Simulation summary

[r2SCAN+rVV10 with HSE06 band edges] P42/mnm Ti2N(210) on P63/m Si3N4(10-10) (remark: this method failed a lab check: a barrier's change between two metals on one substrate): Schottky barrier Φn = 3.11 eV, Schottky barrier Φp = 2.68 eV
[r2SCAN+rVV10 with HSE06 band edges] bilayer with Sb2Te3 on top of WSSe: conduction band discontinuity ΔEc (positive if higher in Sb2Te3) = -1.114 eV
[r2SCAN+rVV10] BaCu4As2 (space group R-3m, no. 166), (10-17) slab: work function Φ = 3.80 eV
[r2SCAN+rVV10] Sr2Pt4SnBi3 (space group P-4m2, no. 115): L* (CIELAB colour) = 78, a* coordinate in CIELAB color space = 0.00, CIE 1976 b* coordinate = 13, C* (CIELAB color) = 13
[r2SCAN] FeCo7 (space group P4/mmm): number of 3d electrons per iron atom in filled states = 6.7, occupied Fe 3d band center relative to the Fermi level = -3.05 eV, number of 3d electrons per cobalt atom in filled states = 7.8, occupied Co 3d band center relative to the Fermi level = -2.88 eV
[r2SCAN] PuPd2Au4 (space group I4/mmm, no. 139): D(EF) = 0.67 per eV per atom
[r2SCAN+rVV10] LiY2O2N (space group R3m): modulus of elasticity in shear = 49 GPa, Young's modulus E = 129 GPa
[r2SCAN+rVV10] h-BN: elastic compliance sum S11 + S12 at 0 K = 0.91 1/TPa, elastic compliance constant s13 at T = 0 K = -0.02 1/TPa, elastic compliance constant s33 at T = 0 K = 27.8 1/TPa
[r2SCAN+rVV10] vendidaite (Al2(SO4)(OH)3Cl·6H2O): conduction-band effective mass = 0.51 m₀
[HSE06] MgGeO3 ilmenite, under uniaxial strain of +1% in the [0001] direction: ⟨ε⊥⟩ = -0.156 %
[r2SCAN] Ca5Ag (space group Pnma): V/N = 37.6 Å^3/atom
[r2SCAN+rVV10] Cs2KGdBr6 (space group Fm-3m, no. 225): shortest Gd–Br bond length = 2.79 angstrom, shortest K–Br bond length = 3.05 angstrom, shortest Cs–Br bond length = 4.14 angstrom